First-principles data

DFT (r2SCAN) gives Ba6Fe8S15 [I4/m] an energy above the convex hull of 14 meV/atom, a cohesive energy Ec of 4.62 eV/atom and a theoretical density of 4.30 g/cm^3.

DFT (r2SCAN) gives Ta3V2W4 [P-3m1] a shear modulus μ of 57.9 GPa, an elastic modulus of 161 GPa, a negative ratio of transverse to axial strain of 0.39, a theoretical density of 16 g/cm^3, an inverse volume compressibility of 241 GPa and an A^U of 0.78.

r2SCAN + spin-orbit coupling gives Rb4OBr2 [I4/mmm] (remark: The undoped crystal's own electrons and holes change the coefficient by 10 μV/K or more up to 10¹⁹ per cm³ at 900 K, and the second set's often at heavier doping and lower temperature too. Those values hang on the gap, and on giving electrons and holes the same relaxation time. r2SCAN usually makes a gap too narrow. HSE06 gives these bands a gap of 1.70 eV) a 600 K conductivity-to-relaxation-time ratio (undoped) of 0.0014 ×10¹⁸ per Ω m s and a 900 K conductivity-to-relaxation-time ratio (undoped) of 0.046 ×10¹⁸ per Ω m s.

DFT (r2SCAN) predicts that BaAl4O7 [Pmn21] (at 600 K) has a phonon thermal conductivity along the a axis of 1.3 W m⁻¹ K⁻¹, a phonon thermal conductivity along b of 1.9 W m⁻¹ K⁻¹ and a lattice thermal conductivity κl in the c direction of 2.2 W m⁻¹ K⁻¹.

DFT (r2SCAN) gives Dy2Fe2Si2C [C2/m] a stiffness coefficient c46 of 5.4 GPa.

DFT (r2SCAN) predicts that Mg2ScCr3S8 [R-3m] has a B0 of 83 GPa.

hybrid DFT (HSE06) predicts that HfZrV10 [C2/m] (under biaxial strain of +1.6% in the (001) plane) (remark: doubtful) has an E(ε) − E(0) of 5.033 meV/atom.

DFT (r2SCAN) predicts that NiIr4 [R-3m] has a magnetic moment per atom of 0.17 μ_B/atom.